[r²SCAN] AgSO4 (space group I-4): elastic stiffness constant C16 = -13.8 GPa
[r²SCAN] K2Cr3As3 (space group Amm2): elastic stiffness constant C44 = 20.0 GPa, elastic stiffness constant C55 = 12.8 GPa, elastic stiffness constant C66 = 14.5 GPa